Simulation summary

| Compound | Space group | Functional | Width of hyperbolic range [eV] | Mean interband ε2 from 800 to 2500 nm |
|---|---|---|---|---|
| Sc6PSe3S2 | C2/m, no. 12 | DFT (r2SCAN) | 0.39 | 17 |
| Ti2RuRh9 intermetallic | P4/mmm, no. 123 | DFT (r2SCAN) | 0.00 | 73 |
| LaPd5P2 (lanthanum palladium phosphide) | Immm, no. 71 | DFT (r2SCAN) | 0.00 | 31 |
| TiNbSi (titanium niobium silicide) | P-62m, no. 189 | DFT (r2SCAN) | 0.00 | 36 |
| Ca3MgAg8 intermetallic | R3m, no. 160 | DFT (r2SCAN) | 0.00 | 34 |
| Sc2HfNb3N6 (scandium hafnium niobium nitride) | C2/m, no. 12 | DFT (r2SCAN) | 0.59 | 32 |
| Sr2UNpN6 | C2/m | DFT (r2SCAN) | 0.16 | 2.1 |
| La6P2SeS3 | C2/m, no. 12 | r2SCAN+rVV10 | 0.00 | 3.0 |
| Sr4PtAg3 intermetallic | Pmm2, no. 25 | DFT (r2SCAN) | 0.00 | 19 |
| SrCu2 intermetallic | P6/mmm, no. 191 | DFT (r2SCAN) | 0.00 | 20 |
| HfZrP2 (hafnium zirconium phosphide) | P63mc, no. 186 | DFT (r2SCAN) | 0.00 | 34 |
| Sc2NiOs3 intermetallic | R-3m, no. 166 | DFT (r2SCAN) | 0.00 | 52 |
| Rh2CuAl3 | Cmmm | DFT (r2SCAN) | 0.00 | 32 |
| La4RuAu3 | Pm | DFT (r2SCAN) | 0.00 | 40 |
| Y2ZrCu intermetallic | P4/mmm, no. 123 | DFT (r2SCAN) | 0.00 | 41 |
| Sc2Ni2Zn intermetallic | Immm, no. 71 | DFT (r2SCAN) | 0.00 | 33 |